Formula, Symmetry, System, Theory, Remark, Result, expt.
As2 H3 Li1 O7, C2/m, -, r2SCAN meta-GGA, -, electron–LO-phonon coupling constant αe 2.06; binding energy of the electron polaron 166 meV; electron-polaron mass m_pol 0.82 m_e; averaged LO-phonon energy ELO 79 meV, -
α-BaZn2As2, Pnma, -, "r2SCAN, harmonic", -, "ω_max (r2SCAN) 229 cm-1; minimum phonon frequency at zone-boundary points that double the primitive cell (r2SCAN, imaginary shown as negative) 33.1 cm-1; upper bound over lower bound of the lowest forbidden phonon frequency range (DFT-r2SCAN, 1 if there is none) 1", -
Al1 As1, -, -, HSEsol, -, formation energy from the elements -0.6 eV per atom, formation enthalpy = -116.32 kJ/mol (298.15 K)
Ba1 Hf1 Li2 O4, I-42m, lattice fixed to that of Li2BaTiO4, MACE-MPA-0 (machine-learned potential), -, softest optical mode frequency at q = 0 (negative if unstable) 127.8 cm-1, -
Co1 N4 Ta1 Zn3, Pnma, -, r2SCAN meta-GGA, -, mean atomic volume 13 Å³/atom, -
Ge4 V3 Zr2, P21/c, -, r2SCAN meta-GGA, -, average Bader volume of Zr 14.5 Å³; average Bader volume of V 11.4 Å³; average Bader volume of Ge 19.9 Å³, -
Cu1 In6 La1, P4/mmm, -, r2SCAN meta-GGA, -, reflectivity for light of wavelength 450 nm 68 %; reflectivity for light of wavelength 550 nm 64 %; reflectivity for light of wavelength 633 nm 64 %; reflectivity for light of wavelength 650 nm 63 %, -
Br2 Cl4 Po1 Rb2, I4/m, -, r2SCAN+rVV10 shifted to the HSE06 gap, -, refractive index extrapolated to infinite wavelength 1.98; high-frequency dielectric constant ε∞ 3.92; refractive index at 589 nm 2.07; long-wavelength birefringence 0.125; optical anisotropy Δn (589 nm) 0.170; Abbe value 14, -
Cl1 H1 Ni1 O1, Cm, all spins aligned parallel, PBEsol+SOC, -, magnetization M 0.5 μB per atom, -
Co3 Fe2 Mn1, P4/mmm, -, LDA (VWN), -, DOS within ~0.2 eV of EF 0.692 states/eV per atom; spin polarization near the Fermi level 6.18 %; largest local magnetic moment (spin contribution) 2.841 μB, -
Ce1 Gd1 Pt6, P4/mmm, -, r2SCAN meta-GGA, -, DOS at the Fermi level 0.43 per eV per atom, -
non-crystalline 74.2HfO2–22Al2O3–3.8Y2O3 (mol%), -, -, r2SCAN with HSE06's shift, a learned potential made the glass, theoretical Tauc-plot optical bandgap 5.711 eV; refractive index at 633 nm 1.954, -